First-principles data

Rb11Ag3O5 (space group C2/m, monoclinic) was studied in r²SCAN+rVV10, from the optical spectrum, where its plasma frequency of the conduction electrons equals 2.34 eV.

Within r²SCAN, from the optical spectrum, Lu4SiSe3 (space group I4/mmm, tetragonal) is found to have a plasma frequency of the conduction electrons of 4.60 eV.

Within r²SCAN, from the optical spectrum, HfTiPd6 (space group P63/mmc, hexagonal) is found to have a plasma frequency of the conduction electrons of 2.64 eV.

La11Mg9Co4 (space group Cmmm, orthorhombic) was studied in r²SCAN, from the optical spectrum, where its plasma frequency of the conduction electrons equals 2.00 eV.